Calculated properties

Within HISS, the (110) surface of Ra2PbTeO6 (space group Fm-3m) (6.2 Å film) is found to have an E_vac − E_VBM of 6.37 eV.
Within r2SCAN meta-GGA, the (11-1) facet of RaSc2F8 (space group C2/m) is found to have an E_vac − E_VBM of 9.31 eV.
The (100) facet of MnPt3O6 (space group Cmmm) (terminated by half a layer of Pt over 2 O, from the bulk band edges) was studied in HSE06 hybrid DFT, where its E_vac − E_VBM equals 5.88 eV.
Within r2SCAN+rVV10, the (211) facet of La3Au3Sb4 (space group I-43d) (terminated by Au over 2 Sb, from the bulk band edges) is found to have an E_vac − E_VBM of 5.13 eV.